Task: estimate the rVV10 result for gillespite I (FeBaSi₄O₁₀).
Answer: unit-cell edge length a 7.590 angstrom and lattice constant c 16.264 angstrom
As measured, it has a = 7.495, c = 16.05 Å (gillespite, X-ray diffraction).

Q: What does GGA-PBEsol give for GdCsO₂ (P6₃/mmc, hexagonal) ((0001) biaxial strain, ε = +3%)?
A: The unit-cell edge length a is 3.666 angstrom, the lattice constant c is 13.31 angstrom, the mass density is 6.903 g/cc, the mean nearest-neighbour distance is 2.557 angstrom, the shortest center-to-vertex distance in the Gd coordination polyhedron is 2.384 angstrom and the maximum first-shell Gd–neighbour separation r_max is 2.384 angstrom.